compound; symmetry; system; theory; remark; result
CaMg5Bi4; P-3m1; -; r2SCAN+rVV10; -; cell volume per atom 28.6 A^3/atom
La2Sc2Si2O; I4/mmm, tetragonal; -; r²SCAN; -; mean imaginary dielectric constant ε₂ due to interband transitions at wavelengths of 800 to 2500 nm 17
SrPd2Sb2; P4/nmm; -; r2SCAN, for the best-conducting or the mean polarisation; above a zero of ε1 at 2.50 eV that is too damped to count; lowest plasmon energy for the electric field along the most conductive direction or averaged over directions 13.43 eV
Rh5Ge7; I4mm; neutral Ge-on-Rh antisite (5-fold site), 36-atom cell, Ge-rich; MS0; doubtful: it includes the strain energy of another functional's geometry; energy of formation 1.73 eV
C12H12Cl2N4O4Pd; Cc, monoclinic; -; r2SCAN+rVV10 shifted to the HSE06 gap; -; "refractive index (589 nm, 49° from c) 1.68; principal refractive index at 589 nm (38° from a) 2.03; refractive index for 589 nm light polarised parallel to the b-axis 2.16"
VPd2; Immm, orthorhombic; (031) surface; r²SCAN; -; vacuum work function 4.57 eV
TlFeAlF6; C2, monoclinic; -; r2SCAN+U; -; "electron effective mass along the b axis 2.2 mₑ; electron effective mass along a direction 3° from [101] 2.3 mₑ; electron effective mass along a direction 10° from [10−1] 3.2 mₑ"
LaCu2CmO4; P-3m1, trigonal; -; r²SCAN; -; "hole effective mass in the ab plane 13 mₑ; hole effective mass along the c axis 42 mₑ"